| compound | system | functional | remark | electron barrier [eV] | hole barrier [eV] |
|---|---|---|---|---|---|
| tetragonal GeO2(110) covered by FeCo(110) | - | r2SCAN+rVV10 with HSE06 band edges | this method failed a lab check: a barrier's change between two metals on one substrate | 0.67 | 3.08 |
| Ag(111) on Si(111) | - | r2SCAN | an idealized interface; this method failed its lab check | 0.64 | 0.14 |
| CoCr2O4(111) covered by BaAg5(0001) | - | r2SCAN+rVV10 with HSE06 band edges | this method failed a lab check: a barrier's change between two metals on one substrate | 2.05 | 1.80 |
| Si→Sb substitution at the NiSi2(001)/Si(001) junction interface | incorporated dose: 1.69x10^14 at/cm2 | HSE06 | the Fermi level reaches a band edge; an idealized interface; the same calculation in r2SCAN failed its lab check | -0.03 | 1.18 |